First-principles data

[PBEsol] tetragonal Ta8Cr (space group No. 139): volume = 17 Å³ per atom
[r²SCAN+rVV10] triclinic GdHfW3(N2)(N3)23 (space group No. 1): volume = 15 Å³ per atom
[vdW-DF3-opt2] rhombohedral SbAlO3 (space group No. 160): volume = 11 Å³ per atom
[HSE06+D3] monoclinic Ti8OsCu2Te (space group No. 13): volume = 15 Å³ per atom